Calculated properties

O₃SrTc (C2/c) was studied in r2SCAN, where its conventional cell volume equals 760.8 Å³, its number of formula units Z equals 12 and its volume per atom equals 12.68 Å³.
Si₇Sn (R3m) was studied in GFN1-xTB (tight binding), where its conventional cell volume (hexagonal axes) equals 552.6 Å³, its number of formula units Z equals 3 and its volume per atom equals 23.02 Å³.
Cl₆Cu₂InTl (R3̄) was studied in LDA, where its unit cell volume (hexagonal axes, Z = 3) equals 757.6 Å³.
Within PBEsol, BeCdTe₃Zn (P3m1) is found to have a volume of the unit cell of 167.7 Å³ and a number of atoms in the cell of 6.
CuMgNiSc (F4̄3m) was studied in r2SCAN, where its unit cell volume (16 atoms) equals 245.0 Å³ and its volume per atom equals 15.31 Å³.
Au₂Ge₂TiY (P3m1) was studied in PBEsol, where its unit cell volume (Z = 1) equals 110.8 Å³.
Within r2SCAN, CoNiSi (Pnma) is found to have a unit-cell volume of 127.7 Å³ and a number of formula units Z of 4.
Within r2SCAN, AgCuZnSiTe3Se (P1) is found to have a cell volume of 214.0 Å³ and a number of atoms in the cell of 8.
AsCs₂IRb₂ (Cm) was studied in r2SCAN, where its unit-cell volume equals 673.7 Å³, its number of formula units Z equals 2 and its volume per atom equals 56.14 Å³.
Within r2SCAN+rVV10, In₃NbS₆ (P2₁/m) is found to have a unit cell volume (80 atoms) of 1789 Å³.
Within r2SCAN, CuFe₂O₄ (Cm) is found to have a conventional cell volume of 588.6 Å³ and a number of formula units Z of 8.
Within PBEsol, AlFe₂GaRh₂Ti₂ (P4̄m2) is found to have a cell volume of 102.6 Å³ and a number of formula units Z of 1.
Bi₂CrIrO₆ (P4mm) was studied in SevenNet-0 (machine-learned potential), where its unit-cell volume equals 129.8 Å³ and its number of atoms in the cell equals 10.
Within r2SCAN, Cd₆S₅Se (Cm) is found to have a unit cell volume of 624.5 Å³ and a number of atoms in the cell of 24.
BeLi₆N₂O (R3̄m) was studied in HSE06, where its conventional cell volume (hexagonal axes) equals 264.3 Å³ and its number of formula units Z equals 3.
Within r2SCAN+rVV10, GaSiO3 (I41/a) is found to have a unit-cell volume of 2416 Å³ and a number of atoms in the cell of 160.
H₃HgK (Pm3̄m) was studied in vdW-DF3-opt2, where its unit cell volume equals 67.63 Å³ and its number of formula units Z equals 1.
Within PBEsol, AlGaO₃ (R32) is found to have a cell volume V (hexagonal axes, Z = 6) of 274.4 Å³ and a volume per atom of 9.146 Å³.
ZrNbAlC (P-3m1) was studied in LDA, where its cell volume equals 123.0 Å³ and its number of atoms in the cell equals 8.
Within r2SCAN+rVV10, Br₆CaNaTm (P3̄1c) is found to have a volume of the unit cell (Z = 2) of 563.9 Å³.
Within HSE06, scheelite NaO₄Re is found to have a conventional cell volume (24 atoms) of 347.5 Å³.
BiIO (Pnma) was studied in r2SCAN+rVV10, where its conventional cell volume equals 305.9 Å³, its number of formula units Z equals 4 and its volume per atom equals 25.49 Å³.
Within PET-MAD-S 1.6 (machine-learned potential), MgCN2 (R-3m) is found to have a conventional cell volume (hexagonal axes, Z = 3) of 130.5 Å³ and a volume per atom of 10.88 Å³.
Ba₅O₁₃V₃ (P3̄) was studied in r2SCAN+U, where its volume of the conventional unit cell equals 735.8 Å³ and its number of formula units Z equals 2.
tetragonal BaTiO3 (P4mm) was studied in PBEsol, where its conventional cell volume (Z = 1) equals 63.78 Å³ and its volume per atom equals 12.76 Å³.
Within r2SCAN+rVV10, AuGaNi (P4mm) is found to have a conventional cell volume of 82.50 Å³ and a number of atoms in the cell of 6.
S₄Se₂Sn₃ (P3̄m1) was studied in optB88-vdW, where its cell volume equals 223.6 Å³, its number of formula units Z equals 1 and its volume per atom equals 24.84 Å³.
CoO₈P₂Si (C2) was studied in r2SCAN, where its unit-cell volume equals 326.2 Å³ and its number of atoms in the cell equals 24.
NbCo3 (I4/mmm) was studied in PBEsol, where its cell volume equals 93.59 Å³ and its number of formula units Z equals 2.
double perovskite Ca₂MgO₆W was studied in PBE, where its volume of the conventional unit cell (20 atoms) equals 237.8 Å³.
Al₂GaInSb₄ (Pm) was studied in PET-OMat-S (machine-learned potential), where its cell volume equals 253.7 Å³, its number of formula units Z equals 1 and its volume per atom equals 31.71 Å³.
Within r2SCAN+U, Cr₂O₆Y (P3̄1m) is found to have a volume of the conventional unit cell (Z = 1) of 101.5 Å³.